Computed values

compound	theory	minimum distance across the interface d_min [Å]	dipole potential step across the interface [eV]
P4/nmm NaMgAs(001) with a Fm-3m thorium monoselenide (100) overlayer	r²SCAN+rVV10	2.64	1.51